Computed values

r²SCAN gives NaGaTa(PO<sub>4</sub>)<sub>3</sub> (space group R3c, rhombohedral) a ⟨q<sub>Bader</sub>⟩(Na) of 0.91 e, a ⟨q<sub>Bader</sub>⟩(Ga) of 2.19 e, a ⟨q<sub>Bader</sub>⟩(Ta) of 3.16 e, a ⟨q<sub>Bader</sub>⟩(P) of 3.91 e and a ⟨q<sub>Bader</sub>⟩(O) of -1.50 e.
r²SCAN predicts that FeNi3 (space group C2/m) has a ⟨q<sub>Bader</sub>⟩(Fe) of 0.40 e and a ⟨q<sub>Bader</sub>⟩(Ni) of -0.13 e.
r²SCAN predicts that Sr6Au2N (space group P21/c) has a ⟨q<sub>Bader</sub>⟩(Sr) of 1.17 e, a ⟨q<sub>Bader</sub>⟩(Au) of -2.47 e and a ⟨q<sub>Bader</sub>⟩(N) of -2.06 e.
r²SCAN predicts that LaAuSn (space group P63/mmc) has a ⟨q<sub>Bader</sub>⟩(La) of 1.62 e, a ⟨q<sub>Bader</sub>⟩(Au) of -1.15 e and a ⟨q<sub>Bader</sub>⟩(Sn) of -0.47 e.
r²SCAN+rVV10 gives Sr<sub>2</sub>GeSb<sub>2</sub> (space group P2<sub>1</sub>/c, monoclinic) a ⟨q<sub>Bader</sub>⟩(Sr) of 1.40 e, a ⟨q<sub>Bader</sub>⟩(Ge) of -0.33 e and a ⟨q<sub>Bader</sub>⟩(Sb) of -1.24 e.
r²SCAN+rVV10 gives Cs<sub>3</sub>Nb<sub>2</sub>Se<sub>11</sub> (space group P2<sub>1</sub>/c, monoclinic) a ⟨q<sub>Bader</sub>⟩(Cs) of 0.82 e, a ⟨q<sub>Bader</sub>⟩(Nb) of 1.72 e and a ⟨q<sub>Bader</sub>⟩(Se) of -0.54 e.
r²SCAN predicts that Nb<sub>2</sub>Zn<sub>3</sub>Ga<sub>3</sub> (space group Pmmm, orthorhombic) has a ⟨q<sub>Bader</sub>⟩(Nb) of 0.75 e, a ⟨q<sub>Bader</sub>⟩(Zn) of -0.18 e and a ⟨q<sub>Bader</sub>⟩(Ga) of -0.32 e.
r²SCAN gives AgVO<sub>3</sub> (silver metavanadate) (space group P2<sub>1</sub>/m, monoclinic) a ⟨q<sub>Bader</sub>⟩(Ag) of 0.78 e, a ⟨q<sub>Bader</sub>⟩(V) of 2.27 e and a ⟨q<sub>Bader</sub>⟩(O) of -1.02 e.